First-principles data

According to r2SCAN+U+rVV10, InMnKI4 [P2_1/m] has an E above hull of 40 meV per atom, a mass per unit volume of 4.24 g/cm³ and a heat of formation with spin-orbit effects included of -0.939 eV atom⁻¹. At the rVV10 level, TaZrTiSe6 [P3m1] shows a near-Fermi-level density of states (DOS, window half-width ≈ 0.2 eV) of 0.424 states/eV per atom, a Voigt–Reuss–Hill shear modulus of 24.18 GPa, a modulus of elasticity (Hill average) of 59.98 GPa, a second-order elastic constant C11 of 108.6 GPa, a second-order elastic constant C12 of 25.53 GPa and a second-order elastic constant C13 of 14.44 GPa.